Simulation summary

formula & symmetry & theory & calculated E_g^dir [eV] \\
\hline
Rb₃TlNa₂Li₂Te₄ & Fmm2 & B3LYP & 3.242 \\
Cd2MgSeTe2 & Cm & DFT-PBEsol & 0.991 \\